Simulation summary

Ba6Sr2Ca3 intermetallic (space group C2/m, #12) was studied in r²SCAN, where its cell volume V (Z = 2) equals 1301 Å³.
Li2CdSiTe4 (space group I-4) was studied in r2SCAN+rVV10, where its cell volume V equals 487.8 Å³ and its number of formula units Z equals 2.
Within r²SCAN, NaErF4 (sodium erbium fluoride) (space group I41/amd, #141) is found to have a cell volume V (Z = 4) of 303.1 Å³.
AuSbPo (space group C2/c) was studied in r2SCAN+rVV10, where its cell volume V (Z = 8) equals 678.5 Å³ and its volume per atom equals 28.27 Å³.